Simulation summary

At the r2SCAN-L level, CrNi (space group Pm-3m) shows a volume of 12.2 Å³/atom.
At the r2SCAN+rVV10 level, Ba4PAt3 (space group Cmmm) shows a formation energy of -1.48 eV/atom.
According to DFT-r2SCAN, YCu2In (space group Pmma) has a field gradient Vzz (Y) of 2.66 ×10²¹ V/m², a field gradient's asymmetry (Y) of 0.56, a field gradient Vzz (In) of -6.68 ×10²¹ V/m², a field gradient's asymmetry (In) of 0.24, a quadrupole coupling size (In) of 125 MHz and a highest NQR line (In) of 20.7 MHz.
At the PET-OMAD-S (machine-learned potential) level, BaAgZn2Ga (space group Imm2) shows a bulk modulus of 52 GPa.
At the DFT-r2SCAN level, RbK3Na2Al2H12 (space group Pn-3m) shows a magnetic moment of 0.00 μB/atom.
According to DFT-r2SCAN, Hf2Ta4C3As3 (space group C2/c) has a formation energy of -0.85 eV/atom.
At the DFT-r2SCAN level, ZnBe2Si3N6 (space group Cm) shows a bulk modulus of 226 GPa.
According to DFT-r2SCAN, SrAg2Zn (space group Cmcm) has a reflectance (450 nm) of 73 %, a reflectance (550 nm) of 77 %, a reflectance (633 nm) of 74 % and a reflectance (650 nm) of 73 %.